Simulation summary

r²SCAN run on Ag1 Cu2 P1 S4 (space group Pmn21), +1.6% (001) biaxial strain, out-of-plane dimension fixed (remark: without LO-TO splitting) finished: highest phonon wavenumber at q = 0 (without LO–TO splitting) = 485 cm-1